Simulation summary

Compound	Space group	Method	Result
Fe1 Ru1	Pm-3m, No. 221	DFT-PBEsol	unit cell volume 24.66 Å³; number of formula units Z 1; volume per atom 12.33 Å³
Fe1 Mn2 Sn3	Cmmm, No. 65	DFT-PBE	conventional cell volume (12 atoms) 221.3 Å³
Cu3 O5 Sr2	Cmmm, No. 65	r²SCAN+SOC	conventional cell volume 262.8 Å³; number of atoms in the cell 20
Ag2 Cd1 S3 Si1 Te1	Cm, No. 8	DFT-r2SCAN	unit cell volume (16 atoms) 387.2 Å³
Pb3Ge	C2/m	DFT-PBEsol	cell volume V 435.3 Å³; number of formula units Z 4
2H-WTe$_{2}$	-	r²SCAN+D4	conventional cell volume (Z = 2) 155.4 Å³
Cu2 Ni1 P4 Pt1 Sr4	Imm2, No. 44	SevenNet-0 (machine-learned potential)	unit cell volume 507.1 Å³; number of atoms in the cell 24
Se1 Te1 Zr1	C2/m, No. 12	r²SCAN+rVV10	volume of the conventional unit cell 343.0 Å³; number of formula units Z 4